First-principles data

compound & space group & functional & remark & ratio of bulk modulus to shear modulus & longitudinal wave speed c$_L$ [km s⁻¹] & transverse elastic wave velocity v$_t$ [km s⁻¹] & v$_m$ [km s⁻¹] & Debye temp. [K] & minimum lattice thermal conductivity κ$_{min}$ [W/(m K)] & lab value \\
\hline
As4 Hf1 Sc3 & Cmmm & DFT-r2SCAN & metallic, and in good metals electrons carry most of the heat & 1.47 & 5.55 & 3.32 & 3.67 & 401 & 0.91 & - \\
Cl1 Ho1 Mo1 O4 & C2/m & DFT-r2SCAN & - & 3.63 & 4.72 & 2.12 & 2.39 & 277 & 0.75 & - \\
As1 Li1 Ra1 & P6$_3$/mmc & r²SCAN+rVV10 & - & 1.35 & 3.53 & 2.16 & 2.38 & 231 & 0.46 & - \\
PdTiSe4 & P2/m & r²SCAN+rVV10 & metallic, and in good metals electrons carry most of the heat & 2.04 & 3.12 & 1.70 & 1.90 & 202 & 0.47 & - \\
Cd2 Ge1 P4 & Pnma & DFT-r2SCAN & - & 2.19 & 4.68 & 2.49 & 2.78 & 296 & 0.69 & - \\
Mg3PdO2(BO3)2 & C2/m & DFT-r2SCAN & - & 1.98 & 7.94 & 4.36 & 4.86 & 680 & 2.0 & - \\
Al2 Ge1 O7 Sr2 & P2$_1$ & DFT-r2SCAN & - & 1.93 & 6.42 & 3.55 & 3.96 & 490 & 1.3 & - \\
Ag2 Au1 Ge1 Te4 & I$\bar{4}$2m & r²SCAN+rVV10 & metallic, and in good metals electrons carry most of the heat & 4.52 & 3.17 & 1.31 & 1.48 & 142 & 0.33 & - \\
Pd8Ga & I4/mmm & DFT-r2SCAN & metallic, and in good metals electrons carry most of the heat & 4.21 & 4.58 & 1.94 & 2.20 & 267 & 0.78 & - \\
B4 Mo2 Nb1 V1 & Amm2 & DFT-r2SCAN & metallic, and in good metals electrons carry most of the heat & 1.42 & 8.71 & 5.25 & 5.80 & 795 & 2.3 & - \\
La3Ni2Au2 & C2/m & DFT-r2SCAN & metallic, and in good metals electrons carry most of the heat & 3.93 & 3.26 & 1.42 & 1.60 & 166 & 0.41 & - \\
Sc1 Zn9 Zr2 & R$\bar{3}$m & DFT-r2SCAN & metallic, and in good metals electrons carry most of the heat & 1.84 & 5.09 & 2.86 & 3.18 & 375 & 0.94 & - \\
NaEuP2O7 & P21/c & DFT-r2SCAN & - & 1.91 & 5.65 & 3.13 & 3.49 & 447 & 1.2 & - \\
Co2 Ge4 Tb3 & C2/m & DFT-r2SCAN & metallic, and in good metals electrons carry most of the heat & 1.63 & 4.54 & 2.64 & 2.93 & 327 & 0.77 & - \\
PuNi3-type GdFe$_3$ & - & DFT-r2SCAN & metallic, and in good metals electrons carry most of the heat & 1.98 & 4.52 & 2.48 & 2.77 & 327 & 0.83 & - \\
P4 S3 Y8 & C2/m & DFT-r2SCAN & metallic, and in good metals electrons carry most of the heat & 1.52 & 6.03 & 3.57 & 3.95 & 412 & 0.90 & - \\
C4 N1 Ti5 & Immm & DFT-r2SCAN & metallic, and in good metals electrons carry most of the heat & 1.29 & 10.5 & 6.47 & 7.14 & 986 & 2.8 & - \\
Dy(IO$_3$)$_3$·2H$_2$O & P$\bar{1}$ & r²SCAN+rVV10 & - & 1.60 & 3.45 & 2.02 & 2.23 & 289 & 0.78 & - \\
rock-salt EuTe & Fm-3m & r²SCAN+rVV10 & - & 1.42 & 3.30 & 1.99 & 2.20 & 201 & 0.38 & Debye temperature = 189 K (NaCl type, from elastic constants) \\
Nb3 Se8 W1 & Cm & r²SCAN+rVV10 & - & 1.59 & 3.53 & 2.06 & 2.29 & 244 & 0.54 & - \\
Al1 In1 Se2 Te2 Zn1 & P1 & r²SCAN+rVV10 & - & 1.84 & 3.59 & 2.01 & 2.24 & 218 & 0.45 & - \\
Ni1 Pt1 Zr1 & Cmcm & DFT-r2SCAN & metallic, and in good metals electrons carry most of the heat & 2.92 & 4.85 & 2.35 & 2.64 & 314 & 0.85 & - \\
Ni1 O8 Pt3 & R$\bar{3}$m & r²SCAN+rVV10 & - & 1.77 & 4.09 & 2.32 & 2.58 & 342 & 0.96 & - \\
Au1 Ga1 V6 & Pm$\bar{3}$ & DFT-r2SCAN & metallic, and in good metals electrons carry most of the heat & 1.86 & 5.51 & 3.08 & 3.43 & 422 & 1.1 & - \\
Co1 Ti1 V1 & Cmcm & DFT-r2SCAN & metallic, and in good metals electrons carry most of the heat & 2.16 & 6.47 & 3.46 & 3.87 & 486 & 1.3 & - \\
C1 Te1 Y2 & R$\bar{3}$m & DFT-r2SCAN & metallic, and in good metals electrons carry most of the heat & 1.52 & 5.39 & 3.19 & 3.53 & 373 & 0.82 & - \\
Au3 Ca2 Ga4 Sn1 & P$\bar{4}$m2 & DFT-r2SCAN & metallic, and in good metals electrons carry most of the heat & 3.57 & 3.54 & 1.60 & 1.80 & 195 & 0.49 & - \\
C26H22N2O10S2 & P-1 & r²SCAN+rVV10 & - & 3.33 & 3.96 & 1.84 & 2.07 & 290 & 0.95 & - \\
B-V2O5 & C2/c & DFT-r2SCAN & - & 2.07 & 7.22 & 3.91 & 4.37 & 599 & 1.8 & - \\
Hg2CdSeS2 & Cmc21 & r²SCAN+rVV10 & - & 4.32 & 3.35 & 1.41 & 1.59 & 159 & 0.39 & - \\
NdCrS3 & Pnma & DFT-r2SCAN & - & 1.70 & 5.76 & 3.30 & 3.67 & 408 & 0.96 & - \\
Mn1 O4 P1 & P$\bar{1}$ & r²SCAN+U & - & 1.48 & 5.85 & 3.49 & 3.86 & 498 & 1.3 & - \\